When B2NP (space group P-4m2) is calculated with GGA-PBEsol, the unit cell volume is 68.23 Å³, the number of formula units Z is 2 and the volume per atom is 8.529 Å³.
We ran LDA on AlCo₂Si₃ (space group Pn3̄m) and found that its unit cell volume is 153.0 Å³ and its number of formula units Z is 2.
When ZnMgO₂ (space group I4̄2d) is calculated with PW91, the cell volume is 194.9 Å³ and the number of formula units Z is 4.
We ran mBEEF on Ru₃TaSc₂Si₃ (space group Amm2) and found that its cell volume (18 atoms) is 268.8 Å³.